Computed values

compound & space group & theory & unit cell volume (hexagonal axes) [Å³] & number of atoms in the cell \\
\hline
Mg$_{4}$Pt$_{5}$Sb$_{4}$ & R3m & DFT (r2SCAN) & 772.2 & 39 \\